Calculated properties

- Hf1 Pd12 Zr3 (space group P4/mmm, #123): r2SCAN meta-GGA N(E<sub>F</sub>) including spin-orbit coupling 0.24 per eV per atom
- Ge1 Hf1 O4 (space group C2/c, #15), Ag-on-Hf substitution (Ag<sub>Hf</sub>), substituted fraction x = 1/4: GGA-PBEsol (remark: doubtful: it relaxed to a cell whose proportions differ from the given one's by over 8%) substitution energy 13.63 eV
- Ga3 Mn1 Rh2 (space group P4/mmm, #123): r2SCAN+SOC m<sub>orb</sub>(Rh) for M ∥ a 0.004 μB
- Mo3 S6 Te2 W1 (space group P-6m2, #187), at a temperature of 300 K: r2SCAN+rVV10 (remark: metallic, and in good metals electrons carry most of the heat; the lattice part leaves out scattering by electrons, so may be too high) a-axis lattice thermal conductivity 76 W/(m K), lattice thermal conductivity along the b axis 76 W/(m K), c-axis phonon thermal conductivity k<sub>ph</sub> 1.0 W/(m K)